Simulation summary

| Formula | Symmetry | Case | Functional | Remark | Result |
|---|---|---|---|---|---|
| Li4B3C5 | Pmm2, #25 | - | r2SCAN meta-GGA | - | ρ(300 K) 9.8 μΩ·cm |
| Cu4Mo | R-3m, #166 | - | r2SCAN meta-GGA | - | near-Fermi-level density of states (DOS, window half-width ≈ 0.2 eV) 0.474 states/eV per atom |
| Pd6YNaO8 | Pm-3, #200 | - | r2SCAN meta-GGA | - | density ρ 7.65 g/cm^3; energy relative to competing phases -33 meV atom⁻¹; E_coh per atom 4.54 eV per atom |
| In2Ca3P4 | Pnnm, #58 | - | r2SCAN meta-GGA | - | ΔE_hull 0.0 meV atom⁻¹; E_coh per atom 3.75 eV per atom; density ρ 3.64 g/cm^3 |
| ScSiSe3 | P-31m, #162 | at the lattice parameters of ScSiTe3 | HSE06+D3 | - | average nearest-neighbor distance 2.418 Å; d_avg (Se site to first-shell neighbours) 2.336 Å |
| MoSe2 on TeO2 | - | - | r2SCAN+rVV10 | - | interface binding energy 16.14 meV/Å^2; d_int 3.153 Å; potential step due to the interface dipole 0.074 eV |
| ZnCu2O4 | I41/amd, #141 | - | r2SCAN meta-GGA | - | centroid of the Cu-projected phonon DOS 281 1/cm; centroid of the Zn-projected phonon DOS 177 1/cm; centroid of the O-projected phonon DOS 467 1/cm |
| ReNaN2 | P63/mmc, #194 | - | r2SCAN meta-GGA | - | mean atomic volume 10.4 A^3/atom |
| film of cubic SnTe(100) on cubic NaF(100) | - | - | r2SCAN+rVV10 with HSE06 band edges | - | valence band offset (film relative to the substrate) 4.90 eV; conduction band offset (film relative to the substrate) -3.68 eV |
| In2SiClF5 | I4mm, #107 | - | HSE06 hybrid DFT | - | computed Eg 3.85 eV |
| LiMgAl4V6O16 | R3m | neutral O vacancy | r2SCAN meta-GGA | - | change in total cell magnetization due to one vacancy -0.01 μ_B |
| BaLaZrN3 | P21/m | at 600 K | r2SCAN meta-GGA | - | frequency at which the normalised accumulated lattice thermal conductivity reaches 50% 55 1/cm; frequency at which the normalised accumulated lattice thermal conductivity reaches 90% 308 1/cm |
| film of hexagonal LaSeF(10-14) on tetragonal Cu2CdSiTe4(001) | - | - | r2SCAN+rVV10 with HSE06 band edges | - | valence band offset (film relative to the substrate) -0.756 eV; conduction band offset (film relative to the substrate) 0.552 eV |
| TiLiOF | Pc, #7 | - | r2SCAN meta-GGA | - | bulk modulus B0 93 GPa |
| Ru3TaSc2 | Cmmm, #65 | - | r2SCAN meta-GGA | - | N(EF) with SOC 0.28 per eV per atom; cohesive energy per atom with spin-orbit coupling (SOC) 6.32 eV per atom |
| non-crystalline Zn20Sn20O60 (at.%) | - | electrons trapped by the film itself, average over sites | HSE06 hybrid DFT | this method failed its lab check; a learned potential made the glass; only 1 of 6 sites gave a value | charge-state transition level (0/−2) referenced to the VBM 3.18 eV; charge-state transition level (0/−2) under the CBM -0.51 eV |